DFT results

HSE06 gives holes in triclinic CeHf₇O₁₆ (#2) a largest ratio of power factor to scattering time at room temperature of 11 ×10¹⁰ W/(m K² s), a largest ratio of power factor to scattering time at 600 K of 12 ×10¹⁰ W/(m K² s) and a largest ratio of power factor to scattering time at 900 K of 12 ×10¹⁰ W/(m K² s).